[EAM (force field)] Cu5Al7 (Amm2, orthorhombic): volume of the unit cell (Z = 2) = 356.9 Å³
[optB88-vdW] rock salt lithium chloride (Fm-3m, cubic): volume of the unit cell (8 atoms) = 133.0 Å³, volume per atom = 16.63 Å³